crystal, symmetry, theory, result
CoMoP2, #194, r2SCAN meta-GGA, unit cell volume (8 atoms) 104.4 Å³
CdI2-type VCl2, #164, r²SCAN+U+rVV10, unit cell volume (Z = 1) 64.56 Å³
Ir2RhZn, #25, DFT (PBEsol), unit cell volume 54.91 Å³; number of atoms in the cell 4; volume per atom 13.73 Å³
CoNiP, P4/nmm, DFT (PBEsol), unit cell volume (Z = 2) 63.24 Å³
Ta12Os3Ru, #139, r2SCAN meta-GGA, unit cell volume 541.7 Å³; number of formula units Z 2; volume per atom 16.93 Å³
InGaN2, #166, SevenNet-0 (machine-learned potential), unit cell volume (hexagonal axes) 138.7 Å³; number of formula units Z 3
Pt2AuTe6, #162, OFR2, unit cell volume 223.7 Å³; number of formula units Z 1
Cu2FI, #156, SevenNet-0 (machine-learned potential), unit cell volume (Z = 1) 74.02 Å³
Zn(OH)F, Pmn21, r²SCAN+rVV10, unit cell volume 71.04 Å³; number of atoms in the cell 8
MnSbTe, #14, r²SCAN+rVV10, unit cell volume (12 atoms) 318.6 Å³; volume per atom 26.55 Å³
AlB2-type NbB2, #191, r²SCANh, unit cell volume (3 atoms) 27.48 Å³
CoNi, #51, DFT (PBEsol), unit cell volume (4 atoms) 41.52 Å³; volume per atom 10.38 Å³
ZrWTi2Si4, #6, DFT (PBEsol), unit cell volume (Z = 1) 120.0 Å³
NbVMn2, #65, r2SCAN meta-GGA, unit cell volume 103.6 Å³; number of formula units Z 2
LaIr3Zn4, #123, DFT (PBE), unit cell volume (8 atoms) 148.6 Å³
ZrSnS4, #115, DFT (PBEsol), unit cell volume (Z = 1) 126.0 Å³